DFT results

We ran r2SCAN+rVV10 on the BeTe(110)/AlInP2(100) [zincblende (110)] heterojunction, lattice match 3 (remark: this method missed its lab check) and found that its Ev(BeTe) - Ev(AlInP2) is 0.27 eV and its Ec(BeTe) - Ec(AlInP2) is 0.49 eV.